KMgCl3 (Pm-3m); DFT-r2SCAN; depth of absorption at 30.4 nm by TDDFT 111.5 nm; depth of absorption at 58.4 nm by TDDFT 11.7 nm; reflectance at 30.4 nm by TDDFT 0.47 %; reflectance at 58.4 nm by TDDFT 6.7 %; depth of absorption at 30.4 nm over that at 58.4 nm 9.5
rock-salt LiCl (Fm-3m); DFT-r2SCAN; depth of absorption at 30.4 nm by TDDFT 342.5 nm; depth of absorption at 58.4 nm by TDDFT 10.8 nm; reflectance at 30.4 nm by TDDFT 0.28 %; reflectance at 58.4 nm by TDDFT 7.6 %; depth of absorption at 30.4 nm over that at 58.4 nm 31.8
TiMoRe<sub>2</sub> (Fm-3m, No. 225); DFT (LDA); depth of absorption at 30.4 nm by TDDFT 9.0 nm; depth of absorption at 58.4 nm by TDDFT 5.7 nm; reflectance at 30.4 nm by TDDFT 1.75 %; reflectance at 58.4 nm by TDDFT 35.7 %
Os2AlSi (P4/mmm); DFT (LDA); depth of absorption at 30.4 nm by TDDFT 29.8 nm; depth of absorption at 58.4 nm by TDDFT 7.1 nm; reflectance at 30.4 nm by TDDFT 0.98 %; reflectance at 58.4 nm by TDDFT 35.0 %
PbEuCl<sub>4</sub> (P4/mmm, No. 123); DFT (LDA); depth of absorption at 30.4 nm by TDDFT 36.8 nm; depth of absorption at 58.4 nm by TDDFT 12.7 nm; reflectance at 30.4 nm by TDDFT 0.39 %; reflectance at 58.4 nm by TDDFT 4.7 %; depth of absorption at 30.4 nm over that at 58.4 nm 2.9
PoCl<sub>4</sub> (I4<sub>1</sub>/amd, No. 141); DFT (LDA); depth of absorption at 30.4 nm by TDDFT 128.1 nm; depth of absorption at 58.4 nm by TDDFT 11.6 nm; reflectance at 30.4 nm by TDDFT 0.25 %; reflectance at 58.4 nm by TDDFT 9.3 %; depth of absorption at 30.4 nm over that at 58.4 nm 11.0
B19 TiPt (Pmma, No. 51); DFT (LDA); depth of absorption at 30.4 nm by TDDFT 6.2 nm; depth of absorption at 58.4 nm by TDDFT 6.4 nm; reflectance at 30.4 nm by TDDFT 4.43 %; reflectance at 58.4 nm by TDDFT 17.1 %
Re<sub>3</sub>BeAlSi<sub>4</sub> (C2, No. 5); DFT (LDA); depth of absorption at 30.4 nm by TDDFT 77.9 nm; depth of absorption at 58.4 nm by TDDFT 10.8 nm; reflectance at 30.4 nm by TDDFT 0.33 %; reflectance at 58.4 nm by TDDFT 41.4 %
Re<sub>2</sub>Os<sub>4</sub>AlB<sub>5</sub> (P-6m2, No. 187); DFT-r2SCAN; depth of absorption at 30.4 nm by TDDFT 27.6 nm; depth of absorption at 58.4 nm by TDDFT 5.2 nm; reflectance at 30.4 nm by TDDFT 1.06 %; reflectance at 58.4 nm by TDDFT 34.0 %
BHS2 (Cc); DFT (LDA); depth of absorption at 30.4 nm by TDDFT 164.9 nm; depth of absorption at 58.4 nm by TDDFT 11.3 nm; reflectance at 30.4 nm by TDDFT 0.39 %; reflectance at 58.4 nm by TDDFT 18.1 %; depth of absorption at 30.4 nm over that at 58.4 nm 14.6
URh2B2C (I4/mmm); DFT (LDA); depth of absorption at 30.4 nm by TDDFT 15.8 nm; depth of absorption at 58.4 nm by TDDFT 6.2 nm; reflectance at 30.4 nm by TDDFT 2.07 %; reflectance at 58.4 nm by TDDFT 16.6 %
SrSiP<sub>2</sub> (I-42d, No. 122); DFT (LDA); depth of absorption at 30.4 nm by TDDFT 57.4 nm; depth of absorption at 58.4 nm by TDDFT 19.5 nm; reflectance at 30.4 nm by TDDFT 0.52 %; reflectance at 58.4 nm by TDDFT 4.0 %; depth of absorption at 30.4 nm over that at 58.4 nm 2.9
MgAl<sub>2</sub>SiO<sub>6</sub> (R3, No. 146); DFT (LDA); depth of absorption at 30.4 nm by TDDFT 22.5 nm; depth of absorption at 58.4 nm by TDDFT 5.5 nm; reflectance at 30.4 nm by TDDFT 1.02 %; reflectance at 58.4 nm by TDDFT 28.0 %